{"compound": "scandium arsenate", "space_group": "No. 88", "method": "DFT (r2SCAN)", "formation energy [eV/atom]": -2.46}
{"compound": "BaCuSn2", "space_group": "Cmcm", "system": "(150) surface", "method": "r2SCAN+rVV10", "surface energy [J/m2]": 0.79}
{"compound": "TaCaNF4", "space_group": "No. 15", "method": "r2SCANh", "computed band gap [eV]": 2.89}
{"compound": "Ni2BaSi", "space_group": "No. 59", "method": "PET-OMat-S (machine-learned potential)", "lowest optical phonon at the zone centre (negative if imaginary) [cm⁻¹]": 59.76}
{"compound": "Al2Zn3Au8", "space_group": "No. 65", "method": "DFT (r2SCAN)", "plasma frequency [eV]": 6.63, "rms Fermi velocity [×10⁵ m/s]": 10.1, "resistivity times mean free path [×10⁻¹⁶ Ω m²]": 11.9, "lowest plasma frequency [eV]": 6.08, "highest plasma frequency [eV]": 7.40, "resistivity times mean free path along best axis [×10⁻¹⁶ Ω m²]": 10.3}
{"compound": "Ni3Co5Pt2", "space_group": "No. 156", "method": "BEEF-vdW", "density of states within about 0.2 eV of the Fermi level [states/eV per atom]": 1.152, "spin polarisation near the Fermi level [%]": -72.25, "largest spin moment on one atom [μB]": 1.901}
{"compound": "ReThCl", "space_group": "No. 164", "method": "r2SCAN+rVV10", "nearest neighbours (Re–Re) [Å]": 2.48, "nearest neighbours (Th–Cl) [Å]": 3.00}
{"compound": "ordered InSn0.5Si0.5P2", "space_group": "No. 42", "method": "DFT (r2SCAN)", "interband ε2 (3 eV)": 11, "interband ε2 (5 eV)": 14}
{"compound": "MgNb4Pt5", "space_group": "P4/mmm", "method": "DFT (r2SCAN)", "permittivity at 633 nm (ε1)": -9.4, "permittivity at 633 nm (ε2)": 29}
{"compound": "thulium cobaltite", "space_group": "No. 62", "method": "r2SCAN+U", "mean on site force constant (Tm) [N/m]": 255, "mean on site force constant (Co) [N/m]": 444, "mean on site force constant (O) [N/m]": 239}
{"compound": "Pd6IrTa2", "space_group": "No. 12", "method": "DFT (r2SCAN)", "field gradient Vzz (Ta) [×10²¹ V/m²]": 2.41, "quadrupole coupling size (Ta) [MHz]": 185}
{"compound": "Sn2Ni9Ge", "space_group": "No. 123", "method": "DFT (r2SCAN)", "bulk modulus [GPa]": 195}
{"compound": "BiGa2Ag2", "space_group": "No. 139", "method": "DFT (r2SCAN)", "remark": "metallic, and in good metals electrons carry most of the heat", "bulk over shear modulus": 4.83, "longitudinal sound speed [km/s]": 3.15, "transverse sound speed [km/s]": 1.27, "mean sound speed [km/s]": 1.44, "Debye temperature [K]": 156, "minimum lattice thermal conductivity [W/(m K)]": 0.42}
{"compound": "Al4ZnHf", "space_group": "No. 65", "method": "DFT (r2SCAN)", "electrons per atom (filled shells, Hf 5d)": 3.7, "band centre from the Fermi level (filled shells, Hf 5d) [eV]": -2.46, "electrons per atom (filled shells, Zn 3d)": 9.9, "band centre from the Fermi level (filled shells, Zn 3d) [eV]": -7.74, "electrons per atom (filled shells, Al 3p)": 2.2, "band centre from the Fermi level (filled shells, Al 3p) [eV]": -4.24}
{"compound": "Fe2ZnCuBa2F14", "space_group": "No. 15", "method": "r2SCAN+U", "elastic constant (C46) [GPa]": -7.3}
{"compound": "Sc3Pd12Sn", "space_group": "P4/mmm", "method": "DFT (r2SCAN)", "interband ε2 (0.5 eV)": 47, "interband ε2 (0.75 eV)": 33, "interband ε2 (1 eV)": 16, "interband ε2 (1.25 eV)": 19, "interband ε2 (1.5 eV)": 25, "interband ε2 (2 eV)": 25}
{"compound": "NiPd3Au4", "space_group": "I4/mmm", "method": "DFT (r2SCAN)", "log moment slope with log volume": 1.14, "hydrostatic bulk modulus [GPa]": 165}
{"compound": "CuSrF5", "space_group": "No. 15", "method": "DFT (r2SCAN)", "electron mass (along c) [m_e]": 1.4, "electron mass (along b) [m_e]": 13}
{"compound": "Pt2YBa3O9", "space_group": "No. 164", "method": "DFT (r2SCAN)", "sizes of spin moments (with spin-orbit coupling, Pt) [μB]": 0.00, "net spin moment (with spin-orbit coupling) [μB per formula unit]": 0.00}
{"compound": "PbSn4Te5", "space_group": "No. 139", "method": "DFT-PBEsol", "volume [Å³/atom]": 31.6}
{"compound": "NiCoFeMnB4", "space_group": "No. 25", "system": "(110) face", "method": "DFT (r2SCAN)", "surface energy [J/m2]": 2.09}
{"compound": "Al2CuIr2MnTi2", "space_group": "No. 115", "method": "DFT (r2SCAN)", "permittivity at 633 nm (ε1)": 17, "permittivity at 633 nm (ε2)": 21}
{"compound": "Mg3N2", "space_group": "R-3c", "system": "+1% uniaxial strain along [0001]", "method": "DFT (r2SCAN)", "lattice constant a [Å]": 5.369, "lattice constant c [Å]": 14.39, "density [g/cm³]": 2.799, "mean distance to the nearest neighbour [Å]": 2.090, "shortest distance from Mg to its first shell of neighbours [Å]": 2.090, "longest distance from Mg to its first shell of neighbours [Å]": 2.200, "lab value": "unstrained Mg3N2 (Ia-3): density = 2.71 g/cm³ (specific gravity)"}
{"compound": "Ta2W", "space_group": "I4/mmm", "system": "(110) surface, ending in Ta2W over Ta2W", "method": "DFT (r2SCAN)", "tensile surface stress averaged over directions [N/m]": 3.4}
{"compound": "Na2HBO2", "space_group": "Cmcm", "method": "r2SCAN+SOC", "r2SCAN gap with the coupling [eV]": 5.21}
{"compound": "FrIn(SO4)2", "space_group": "C2/m", "method": "DFT (r2SCAN)", "distance to the next valence band [eV]": 0.10}
{"compound": "tristrontium aluminate", "space_group": "No. 139", "method": "DFT (r2SCAN)", "remark": "without LO-TO splitting", "highest zone-center phonon [cm-1]": 741}
{"compound": "gamma-Ni31Si12", "method": "DFT (r2SCAN)", "plasma frequency [eV]": 1.89, "rms Fermi velocity [×10⁵ m/s]": 1.62, "resistivity times mean free path [×10⁻¹⁶ Ω m²]": 23.8, "lowest plasma frequency [eV]": 1.70, "highest plasma frequency [eV]": 1.98, "resistivity times mean free path along best axis [×10⁻¹⁶ Ω m²]": 21.6}
{"compound": "SnZn2Te4", "space_group": "No. 111", "method": "hybrid DFT (HSE06)", "electronic permittivity": 9.57, "refractive index": 3.09, "birefringence": 0.021, "reflectance below the gap": 0.262, "electronic polarisability [Å³ per formula unit]": 39.0}
{"compound": "ZnMg2CaF8", "space_group": "No. 65", "method": "DFT (r2SCAN)", "nearest neighbours (Mg–F) [Å]": 1.97, "nearest neighbours (Zn–F) [Å]": 2.02, "nearest neighbours (Ca–F) [Å]": 2.21}
{"compound": "Eu5Mn2O12", "space_group": "C2/m", "method": "hybrid DFT (HSE06)", "computed band gap [eV]": 0.00}
{"compound": "InPd3Ba", "space_group": "No. 74", "method": "DFT (r2SCAN)", "colour CIELAB (L*)": 79, "colour CIELAB (a*)": -1, "colour CIELAB (b*)": -1, "colour CIELAB (C*)": 1}